Simulation summary

Crystal & Symmetry & Case & Method & Result \\
\hline
tetragonal Sn2GeO6 & P4_2/mnm & - & r²SCAN+rVV10 & average volume per atom 11.0 A^3/atom \\
rhombohedral calcium zirconium nitride (CaZrN2) & R-3m & hole transport & HSE06 + SOC & Seebeck coefficient (1e+18 cm⁻³ doping, 300 K) 455 uV/K; Seebeck coefficient (1e+19 cm⁻³ doping, 300 K) 267 uV/K; Seebeck coefficient (1e+20 cm⁻³ doping, 300 K) 112 uV/K; Seebeck coefficient (1e+21 cm⁻³ doping, 300 K) 35 uV/K \\
orthorhombic Sr2Mg2PdPtSi4 & C222 & biaxially strained by +2.25% in the (100) plane, cell otherwise fixed & PET-OMat-S (machine-learned potential) & lowest zone-centre optic mode frequency (negative when imaginary) 69.19 cm^-1 \\
La2Mg4RhIr & Amm2 & - & r2SCAN & absorptive part of the interband relative permittivity at 3 eV 14; absorptive part of the interband relative permittivity at 5 eV 5.1 \\
IrCo5Ag2 & Amm2 & - & MACE-MPA-0 (machine-learned potential) & Voigt–Reuss–Hill shear modulus 26.32 GPa; VRH-averaged elastic modulus E 74.69 GPa; Poisson's ratio νH in the Hill approximation 0.419; vL (polycrystal) 4.149 km/s; transverse elastic wave velocity in the polycrystal 1.548 km/s; Debye temperature from elastic wave velocities 220.9 K \\
monoclinic copper tin fluoride (CuSnF6) & C2/c & - & r2SCAN & conduction-band effective mass 7.20 m_e \\
tetragonal mercury manganese telluride (Hg4MnTe5) & I-4 & - & r²SCAN+rVV10 & shortest Mn–Te distance 2.71 Å; shortest Hg–Te distance 2.82 Å \\
monoclinic Ca2Te3O8 & C2/c & - & r2SCAN & C44 17.3 GPa; C55 21.2 GPa; C66 15.2 GPa; C15 4.2 GPa; C25 11.5 GPa; C35 -12.0 GPa \\
Tl3CeY2S6 & C2/m & - & r²SCAN+rVV10 & magnetization M 0.08 Bohr magnetons per atom \\
tetragonal europium zinc antimonide (EuZnSb2) & P4/nmm & - & r²SCAN+rVV10 & shortest Zn–Sb distance 2.75 Å; shortest Sb–Sb distance 3.09 Å; shortest Eu–Sb distance 3.31 Å \\
tetragonal Sr-Rh-Au compound Sr4RhAu & P4/mmm & - & r2SCAN & principal component of the electric field gradient at the strontium site 1.22 ×10²¹ V/m²; ηQ(Sr) 0.99; size of the Sr NMR quadrupolar coupling CQ 9.01 MHz; highest NQR transition frequency for Sr 1.37 MHz; principal component of the electric field gradient at the rhodium site -0.65 ×10²¹ V/m²; ηQ(Rh) 0.00 \\
BiCuS2 & Pnma & - & r²SCAN+rVV10 & principal component of the electric field gradient at the bismuth site -36.3 ×10²¹ V/m²; ηQ(Bi) 0.27; size of the Bi NMR quadrupolar coupling CQ 371 MHz; highest NQR transition frequency for Bi 61.4 MHz; principal component of the electric field gradient at the copper site -0.23 ×10²¹ V/m²; ηQ(Cu) 0.33 \\